Calculated properties

NiGeSe2 (space group P4mm) / rVV10 / conventional cell volume: 88.29 Å³ / number of formula units Z: 1
MgIr2Ge (space group Fm-3m) / DFT-r2SCAN / conventional cell volume: 225.6 Å³ / number of atoms in the cell: 16
Ni3Pd2Ga8 (space group Cmmm) / DFT-r2SCAN / conventional cell volume (26 atoms): 389.7 Å³ / volume per atom: 14.99 Å³
Ag2PdH4 (space group I4/mmm) / DFT (LDA) / conventional cell volume (14 atoms): 137.2 Å³